Simulation summary

crystal	space group	case	functional	remark	axial stress under uniaxial loading (tensile positive) [GPa]
La2CrMoO8	C2	+2% uniaxial deformation along [001]	PBEsol	doubtful	0.240